Computed values

Within DFT-r2SCAN, rhombohedral Sc-Rh-Cu-Zn compound ScRhCu₃Zn (No. 160) is found to have a magnetic moment per atom of 0.00 μ_B/atom. Within PBE+D3(BJ), an ultrathin sheet of trigonal vanadium diselenide (No. 164) (4 layers) (remark: not the ground state) is found to have an energy of cleavage of 0.62 J/m2.